Computed values

Compound  Functional  Remark  Result
1L-MoSi<sub>2</sub>N<sub>4</sub> contacted by Bi (0001)  r²SCAN+rVV10  -  unrelaxed work of separation 0.249 J/m²; spacing 3.549 Å; work function of the contact 3.913 eV; change of vacuum level on adding the sheet -0.218 eV
1L-PdSe<sub>2</sub> contacted by Al (110)  r²SCAN+rVV10  the sheet didn't stay whole  unrelaxed work of separation 1.854 J/m²; spacing 2.016 Å; work function of the contact 4.144 eV; change of vacuum level on adding the sheet 0.866 eV
1L-WSi<sub>2</sub>N<sub>4</sub> contacted by Pt<sub>3</sub>Sn (111)  r²SCAN+rVV10  -  unrelaxed work of separation 0.498 J/m²; spacing 3.184 Å; work function of the contact 5.226 eV; change of vacuum level on adding the sheet -1.045 eV
monolayer PtTe2 on NiSi2(110)  r²SCAN+rVV10  -  unrelaxed work of separation 0.630 J/m²; spacing 2.58 Å; work function of the contact 4.76 eV; change of vacuum level on adding the sheet -0.184 eV
1L-PtSe<sub>2</sub> contacted by Ag (100)  r²SCAN+rVV10  -  unrelaxed work of separation 0.902 J/m²; spacing 2.517 Å; work function of the contact 4.349 eV
1L-WSi<sub>2</sub>N<sub>4</sub> contacted by Ru (11-20)  r²SCAN+rVV10  -  unrelaxed work of separation 0.864 J/m²; spacing 2.28 Å; work function of the contact 4.438 eV; change of vacuum level on adding the sheet -0.966 eV
1L-Sb<sub>2</sub>Te<sub>3</sub> contacted by Pd (111)  r²SCAN+rVV10  -  unrelaxed work of separation 1.85 J/m²; spacing 2.20 Å; work function of the contact 5.29 eV; change of vacuum level on adding the sheet -0.678 eV
monolayer GaS on Sc(10-10)  r²SCAN+rVV10  the sheet didn't stay whole  unrelaxed work of separation 8.666 J/m²; spacing 0.718 Å; work function of the contact 3.651 eV; change of vacuum level on adding the sheet 1.874 eV
1L-MoSi<sub>2</sub>N<sub>4</sub> contacted by Co (10-10)  r²SCAN+rVV10  -  unrelaxed work of separation 0.588 J/m²; spacing 2.46 Å; work function of the contact 4.88 eV; change of vacuum level on adding the sheet -1.34 eV
1L-BiOBr contacted by Td-WTe<sub>2</sub>  r²SCAN+rVV10  -  unrelaxed work of separation 0.218 J/m²; spacing 3.439 Å; work function of the contact 4.441 eV; change of vacuum level on adding the sheet 0.201 eV
monolayer GaS on Ir(111)  r²SCAN+rVV10  -  unrelaxed work of separation 0.866 J/m²; spacing 2.312 Å; work function of the contact 5.634 eV; change of vacuum level on adding the sheet -1.169 eV
1L-Bi<sub>2</sub>Te<sub>3</sub> contacted by NbN (100)  r²SCAN+rVV10  -  unrelaxed work of separation 0.957 J/m²; spacing 2.89 Å; work function of the contact 3.21 eV; change of vacuum level on adding the sheet 0.889 eV
1L-antimonene contacted by Zr (10-10)  r²SCAN+rVV10  the sheet didn't stay whole  unrelaxed work of separation 5.246 J/m²; spacing 1.244 Å; work function of the contact 3.699 eV; change of vacuum level on adding the sheet 0.809 eV
1L-MoSSe (S side down) contacted by Ir (100)  r²SCAN+rVV10  -  unrelaxed work of separation 1.945 J/m²; spacing 2.201 Å; work function of the contact 5.746 eV; change of vacuum level on adding the sheet -1.393 eV
1L-SnSe<sub>2</sub> contacted by Td-MoTe<sub>2</sub>  r²SCAN+rVV10  -  unrelaxed work of separation 0.247 J/m²; spacing 3.45 Å; work function of the contact 4.67 eV; change of vacuum level on adding the sheet 0.573 eV
monolayer MoSi2N4 on RhTe2  r²SCAN+rVV10  -  unrelaxed work of separation 0.285 J/m²; spacing 3.521 Å; work function of the contact 5.191 eV; change of vacuum level on adding the sheet -0.273 eV